Simulation summary

CaSr2BN3(110) (P4/mmm, no. 123), CaSr2BN3 termination above CaSr2BN3 / r²SCAN / surface LUMO depth below the bulk conduction band minimum 0.21 eV / mean in-plane tensile surface stress 1.5 N/m
TaMnBa4O8(111) (Cmmm, no. 65), O termination above 2 Ba / r²SCAN+U / surface LUMO depth below the bulk conduction band minimum 0.28 eV / mean in-plane tensile surface stress 1.9 N/m
MgBF5(100) (C2/c, no. 15), F termination above MgBF3 / r²SCAN / surface LUMO depth below the bulk conduction band minimum 0.12 eV / mean in-plane tensile surface stress 0.5 N/m